Simulation summary

According to r2SCAN+rVV10, Si$_2$Cl$_3$F (Cm) has a unit-cell volume of 295.4 Å³ and a number of formula units Z of 2.
According to r2SCAN, In$_2$SSe$_2$ (Cm) has a unit-cell volume of 289.2 Å³ and a number of formula units Z of 2.
At the r2SCAN level, Ge(SeO$_3$)$_2$ (P2$_1$/c) shows a unit-cell volume of 254.9 Å³, a number of atoms in the cell of 18 and a volume per atom of 14.16 Å³.
According to r2SCAN, Zn$_2$As$_2$O$_7$ (C2/c) has a unit-cell volume (132 atoms) of 1616 Å³.
According to r2SCAN, Rb$_2$PbCr$_2$O$_8$ (R$\bar{3}$m) has a unit-cell volume (hexagonal axes, 39 atoms) of 627.1 Å³ and a volume per atom of 16.08 Å³.
At the r2SCAN0 level, C15 TaV$_2$ (Fd$\bar{3}$m) shows a unit-cell volume (24 atoms) of 367.9 Å³.
At the r2SCAN+U level, La$_2$MnAlO$_6$ (Pmc2$_1$) shows a unit-cell volume (Z = 4) of 460.8 Å³.
According to r2SCAN, Zr3Cd3O (Fd-3m) has a unit-cell volume of 2062 Å³, a number of formula units Z of 16 and a volume per atom of 18.41 Å³.
At the r2SCAN0 level, demicheleite-(Br) (BiSBr) shows a unit-cell volume of 343.4 Å³ and a number of atoms in the cell of 12.
At the PBEsol level, Sc$_2$S$_3$ (C2/c) shows a unit-cell volume of 409.3 Å³, a number of atoms in the cell of 20 and a volume per atom of 20.46 Å³.
At the rMS-RPBEl level, TiNb$_3$CN$_3$ (Pm$\bar{3}$m) shows a unit-cell volume (Z = 1) of 84.85 Å³.
According to MACE-MPA-0 (machine-learned potential), Pt3Au7 (Amm2) has a unit-cell volume of 344.9 Å³, a number of formula units Z of 2 and a volume per atom of 17.24 Å³.